Computed values

β-ZnP2O6 by DFT-r2SCAN → volume of the unit cell 954.0 Å³, number of formula units Z 8
Cd2Sn2SeS3 [I4/mmm] by PET-MAD-S 1.6 (machine-learned potential) → volume of the unit cell (16 atoms) 369.0 Å³
ZnGaAlSe4 [#82] by MACE-MPA-0 (machine-learned potential) → volume of the unit cell 352.1 Å³, number of formula units Z 2
γ-GaSe [R3m] by r2SCAN+D3(BJ) → volume of the unit cell (hexagonal axes) 294.1 Å³, number of atoms in the cell 12, volume per atom 24.51 Å³